Q: What does r2SCAN give for CsS₂Y (P6₃/mmc)?
A: The volume of the conventional unit cell is 232.7 Å³ and the number of formula units Z is 2.